Within r2SCAN+rVV10 and r2SCAN, Cd$_2$GeSiAs$_4$ (space group I-4) is found to have an average electronic permittivity ε$_{el}$ of 12.63.

Within r2SCAN meta-GGA, Cu$_2$GeO$_3$ (space group Cc) is found to have an average electronic permittivity ε$_{el}$ of 5.85.

Within r2SCAN+rVV10 and r2SCAN, tetradymite (Bi$_2$Te$_2$S) is found to have an average electronic permittivity ε$_{el}$ of 17.80.

1T-hafnium disulfide (space group P-3m1) was studied in r2SCAN meta-GGA, where its average electronic permittivity ε$_{el}$ equals 7.50, its isotropic average of the static dielectric tensor equals 24.1, its mean polar optical phonon energy equals 36 meV and its mean phonon frequency equals 27 meV. Experimentally, it has an electronic permittivity of 6.2 (CdI2 type, in the basal plane, 298 K, infrared reflectance) and a static permittivity of 23.1 (in the basal plane, infrared reflectivity).

Within r2SCAN meta-GGA, PtBe$_5$ intermetallic (space group F-43m) is found to have an average electronic permittivity ε$_{el}$ of 20.29.

Ba(NH$_3$)$_2$(BH$_4$)$_2$ (space group Pnc2) was studied in r2SCAN+rVV10 and r2SCAN, where its average electronic permittivity ε$_{el}$ equals 2.49.

hexagonal gallium telluride (space group P6$_3$/mmc) was studied in r2SCAN meta-GGA, where its average electronic permittivity ε$_{el}$ equals 8.40, its isotropic average of the static dielectric tensor equals 10.1, its mean polar optical phonon energy equals 25 meV and its mean phonon frequency equals 17 meV. Experiment gives GaTe (C2/m) an electronic permittivity of 6.2 and a static permittivity of 9.7 (along c).

Within r2SCAN+rVV10 and r2SCAN, tin telluride (SnTe) (space group Pnma) is found to have an average electronic permittivity ε$_{el}$ of 20.20. In experiments on SnTe (Fm-3m), the electronic permittivity is 45.